* ZnS0.125Se0.875/AlAs0.375P0.625 on Zn0.3125Mg0.6875S(110): HSE06 + spin-orbit coupling hole barrier from the first layer into the second -0.239 eV, theoretical first layer's gap 2.417 eV, theoretical second layer's gap 2.068 eV